4H-germanium, P63/mmc starting geometry
functional: GFN1-xTB (tight binding)
total energy per atom referenced to the hexagonal diamond (lonsdaleite) phase: -3.37 meV atom⁻¹